tetragonal InGaAl2N4 (P-42m) / RPBE / unit cell volume (8 atoms) 98.61 Å³